* rhombohedral AgLiTa2O6 in R3: DFT (PBEsol) cell volume V (hexagonal axes, Z = 3) 342.7 Å³
* cubic Th3Sb4 in I-43d: DFT (r2SCAN) unit cell volume 847.6 Å³, number of atoms in the cell 28, volume per atom 30.27 Å³